Formula	Symmetry	Functional	Density of states within about 0.4 eV of the Fermi level [states/eV per atom]
InZr₃Hf₃	P6₃/m, #176	optB88-vdW	1.060